Calculations on monoclinic Y4RhBi (#11) with DFT-r2SCAN yield a calculated band gap including spin-orbit coupling of 0.00 eV.

With r²SCAN+rVV10, we obtain for tetragonal HgGe2S4 (#87) an energy separation between the two highest valence bands of 0.77 eV.

With DFT-HSE06, we obtain for the point defect Co_i in amorphous La40O60 (site-to-site average) (remark: this method failed its lab check; a learned potential made the glass) a (2+/3+) defect level above the top of the valence band of 1.44 eV, a (2+/3+) defect level below the bottom of the conduction band of 3.33 eV, a (+/2+) defect level above the top of the valence band of 3.21 eV and a (+/2+) defect level below the bottom of the conduction band of 1.56 eV.

With DFT-r2SCAN, we obtain for hexagonal Ti5Sn3 (#193) an average on-site IFC (Ti) of 132 N/m and an average on-site IFC (Sn) of 178 N/m.

Calculations on BaMg2PtGa (I4mm) with DFT-r2SCAN yield a resistivity × MFP, worst axis of 16.7 ×10⁻¹⁶ Ω m².

With r²SCAN with HSE06's shift, we obtain for amorphous Hf73Ba27 oxynitride with 49% N (remark: a learned potential made the glass) a calculated Tauc gap of 2.951 eV and an index of refraction at 633 nm of 2.311.

Experimentally, AgTlS2 (phase not stated) has a band gap of 1.1 eV. With DFT-HSE06, we obtain for tetragonal AgTlS2 (#115) a calculated electronic band gap of 0.42 eV.

Calculations on the TiSe2–ML PdSe2 interface with r²SCAN+rVV10 yield an unrelaxed work of adhesion of 0.271 J/m², an interlayer spacing at the contact of 3.172 angstrom, a work function Φ of the contact of 5.528 eV and a vacuum level shift on adding the 2D layer of -0.186 eV.

With DFT-HSE06, we obtain for Al on Zr's site next to Y on Hf's site in HfZrO4 (Pc) (an ordered alloy) (remark: the host may rearrange around Al_Zr–Y_Hf(+1)) a (0/+) defect level above the top of the valence band of 0.53 eV and a donor ionization energy (0/+) of 5.05 eV.

Calculations on amorphous Te29Ge28Se27Sb16 with r²SCAN with HSE06's shift (remark: a learned potential made the glass) yield an index of refraction at 1550 nm of 3.974.

Calculations on cubic Ni20AlB14 (#225) with DFT-r2SCAN yield a number of electrons in occupied 3d states per Ni atom of 8.8, an occupied Ni 3d band center relative to the Fermi level of -2.50 eV, a number of electrons in occupied 3p states per Al atom of 2.3, an occupied Al 3p band center relative to the Fermi level of -4.90 eV, a number of electrons in occupied 2p states per B atom of 2.7 and an occupied B 2p band center relative to the Fermi level of -5.53 eV.

Calculations on monoclinic Sr2AgPuO6 (#12) with DFT-HSE06 yield a calculated minimum direct band gap of 2.10 eV.